DFT results

* SiGe (P-6m2): WC atomic volume 21.4 Å3/atom